Calculated properties

DFT (r2SCAN) predicts that CaLa₂S₄ (space group I-42d) has a unit cell volume of 660.1 Å³, a number of atoms in the cell of 28 and a volume per atom of 23.58 Å³. r2SCAN+D3(BJ) predicts that C16H4Cl4As4 (space group P-1) has a volume of the conventional unit cell (Z = 1) of 428.0 Å³. vdW-DF-C09 gives NiPdRuSi₆ (space group P3m1) a unit cell volume (Z = 1) of 133.6 Å³. GFN1-xTB (tight binding) gives Al2AsP (space group R3m) a volume of the unit cell (hexagonal axes) of 516.0 Å³ and a number of formula units Z of 6. DFT (r2SCAN) predicts that N₂SnZr₃ (space group P6₃/mmc) has a unit cell volume of 185.2 Å³ and a number of formula units Z of 2. DFT-PBEsol predicts that BiGe₂Sb₃Se₈ (space group Cm) has a unit cell volume (Z = 2) of 749.9 Å³. DFT (r2SCAN) predicts that YRu4As12 (space group Im-3) has a unit cell volume of 618.7 Å³ and a number of formula units Z of 2. DFT (r2SCAN) gives NiPdF4 (space group P21/c) a cell volume of 148.6 Å³, a number of formula units Z of 2 and a volume per atom of 12.38 Å³.